We ran DFT (r2SCAN) on amorphous Al13Te87 oxide (remark: a learned potential made the glass) and found that its low-frequency dielectric constant is 19.804.
We ran DFT (r2SCAN) on amorphous Si53Li29Al18 oxide (remark: a learned potential made the glass) and found that its low-frequency dielectric constant is 5.965.
We ran DFT (r2SCAN) on amorphous Si0.75Al0.16B0.09O0.662N0.809 (remark: a learned potential made the glass) and found that its low-frequency dielectric constant is 6.812.
We ran DFT (r2SCAN) on amorphous (Y2O3)0.62(Sc2O3)0.38 (remark: a learned potential made the glass) and found that its low-frequency dielectric constant is 18.528.
When amorphous Zn79Hf21 oxide is calculated with DFT (r2SCAN) (remark: a learned potential made the glass), the low-frequency dielectric constant is 14.8.
When amorphous Si15Sb9Te76 is calculated with r2SCAN+rVV10 (remark: a learned potential made the glass), the εs is 25.2.
We ran DFT (r2SCAN) on amorphous 49.5ZnO·24.7SnO2·18.3SiO2·7.5Ga2O3 (remark: a learned potential made the glass) and found that its low-frequency dielectric constant is 10.5.
When amorphous 22.7La2O3·39.3TiO2·38ZrO2 is calculated with DFT (r2SCAN) (remark: a learned potential made the glass), the low-frequency dielectric constant is 21.702.